First-principles data

Compound, Space group, Case, Method, Remark, Result
B5Bi2As2Sb, R3m, +2% biaxial strain in the (0001) plane, PBEsol, -, E_strain 10.48 meV/atom; mean in-plane stress (negative in compression) 4.736 GPa
HgK2SiTe4, I-42m, under uniaxial strain of +0.75% in the [001] direction, r2SCAN, -, E_strain 0.284 meV/atom; uniaxial stress σ (positive in tension) 0.383 GPa
kesterite Cu2ZnGeS4, I-4, -3% biaxial strain in the (110) plane, PBEsol, -, E_strain 16.45 meV/atom; mean in-plane stress (negative in compression) -4.893 GPa
FeSi-type RuSi, P213, -1.5% uniaxial strain along [001], rVV10, -, E_strain 1.658 meV/atom; uniaxial stress σ (positive in tension) -2.679 GPa
W2NiAl3, R-3m, -1.5% uniaxial strain along [0001], EAM (force field), doubtful: it relaxed to a cell whose proportions differ from the given one's by over 8%, E_strain 1.935 meV/atom; uniaxial stress σ (positive in tension) -2.701 GPa
t-VLaO4, -, under uniaxial strain of +1% in the [100] direction, SOGGA, -, E_strain 0.675 meV/atom; uniaxial stress σ (positive in tension) 1.682 GPa
SnZnGePAs, P1, (001)-plane biaxial strain: -1%, PET-OMAD-S (machine-learned potential), -, E_strain 1.568 meV/atom; mean in-plane stress (negative in compression) -1.149 GPa
SnTe, Pnma, +1% uniaxial strain along [010], r2SCAN+rVV10, -, E_strain 0.355 meV/atom; uniaxial stress σ (positive in tension) 0.355 GPa
D019 GaFe3, P6_3/mmc, (10-10)-plane biaxial strain: +1.6%, HSE06, doubtful, E_strain 4.613 meV/atom; mean in-plane stress (negative in compression) 3.422 GPa
Ag2ZnPbS4, I-4, "-1.5% biaxial strain in the (001) plane, other dimensions held", r2SCAN+rVV10, -, E_strain 4.559 meV/atom; mean in-plane stress (negative in compression) -2.161 GPa
zinc-blende AlN, -, (001)-plane biaxial strain: -1%, PBEsol, -, E_strain 1.867 meV/atom; mean in-plane stress (negative in compression) -2.847 GPa
Ba2CuO3, Immm, +1.2% uniaxial strain along [010], PET-OMAD-S (machine-learned potential), -, E_strain 0.685 meV/atom; uniaxial stress σ (positive in tension) 1.213 GPa
ordered Sr0.25Ca0.75O, Pm-3m, (001)-plane biaxial strain: +1%, PBEsol, -, E_strain 1.887 meV/atom; mean in-plane stress (negative in compression) 2.261 GPa
GaAl3P2Sb2, P-4m2, "+2% uniaxial strain along [001], other dimensions held", rev-vdW-DF2, -, E_strain 2.874 meV/atom; uniaxial stress σ (positive in tension) 1.811 GPa
ordered ZnS0.75Te0.25, R3m, under uniaxial strain of -1.5% in the [0001] direction, vdW-DF3-opt2, -, E_strain 1.636 meV/atom; uniaxial stress σ (positive in tension) -1.602 GPa
ZnCu2GeS2Te2, C2, (001)-plane biaxial strain: -1.2%, PBEsol+D3(BJ), -, E_strain 1.907 meV/atom; mean in-plane stress (negative in compression) -1.230 GPa
AlSc2YN4, C2/m, (010)-plane biaxial strain: +2%, MACE-MPA-0 (machine-learned potential), -, E_strain 11.11 meV/atom; mean in-plane stress (negative in compression) 7.410 GPa
AlP, P4_2/mnm, (100)-plane biaxial strain: +0.5%, GFN1-xTB (tight binding), -, E_strain 0.336 meV/atom; mean in-plane stress (negative in compression) 0.479 GPa
SnC, P3m1, +1.6% biaxial strain in the (0001) plane, r2SCAN, -, E_strain 8.394 meV/atom; mean in-plane stress (negative in compression) 5.074 GPa
beta-Ga2O3, -, "+3% (010) biaxial strain, out-of-plane dimension fixed", PBEsol, -, E_strain 22.54 meV/atom; mean in-plane stress (negative in compression) 10.69 GPa
hexagonal La2O3, -, under uniaxial strain of -1.5% in the [11-20] direction, PET-OMAD-S (machine-learned potential), doubtful: it relaxed to a cell whose proportions differ from the given one's by over 8%, E_strain 2.836 meV/atom; uniaxial stress σ (positive in tension) -3.213 GPa
4H-ZnS, P6_3mc, under uniaxial strain of +1% in the [0001] direction, r2SCAN, -, E_strain 0.675 meV/atom; uniaxial stress σ (positive in tension) 1.279 GPa
Tl3AsSe3, R3m, under uniaxial strain of +0.75% in the [1-100] direction, rev-vdW-DF2, -, E_strain 0.088 meV/atom; uniaxial stress σ (positive in tension) 0.123 GPa
Sn4Fe, P4/mcc, (001)-plane biaxial strain: +1%, PBEsol, doubtful, E_strain 1.471 meV/atom
ordered Hf3Te0.75S0.25, P1, (001)-plane biaxial strain: +3.6%, CHGNet 0.3.0 (machine-learned potential), -, E_strain 22.13 meV/atom; mean in-plane stress (negative in compression) 4.345 GPa
C28H14Cl2N4, P-1, (001)-plane biaxial strain: +1.5%, r2SCAN+D3(BJ), -, E_strain 0.258 meV/atom; mean in-plane stress (negative in compression) 0.248 GPa
TiN, -, strained +1.2% in shear between [001] and [110], GFN1-xTB (tight binding), -, E_strain 0.421 meV/atom; shearing stress 1.219 GPa
Cd3Hg2ZnTe6, P3m1, +0.8% biaxial strain in the (0001) plane, Stillinger-Weber (force field), -, E_strain 1.055 meV/atom; mean in-plane stress (negative in compression) 0.638 GPa
GaN, -, under uniaxial strain of -2.4% in the [1-100] direction, Tersoff (force field), -, E_strain 5.292 meV/atom; uniaxial stress σ (positive in tension) -6.186 GPa
In3Al2P2Sb3, R3m, +1.5% biaxial strain in the (0001) plane, GAM, -, E_strain 3.926 meV/atom; mean in-plane stress (negative in compression) 1.395 GPa
In7Te, Fm-3m, +1.5% uniaxial strain along [110], MACE-MPA-0 (machine-learned potential), -, E_strain 0.206 meV/atom; uniaxial stress σ (positive in tension) 0.146 GPa
TiGeO4, I-4m2, (110)-plane biaxial strain: -3.6%, SG4, -, E_strain 24.08 meV/atom; mean in-plane stress (negative in compression) -9.621 GPa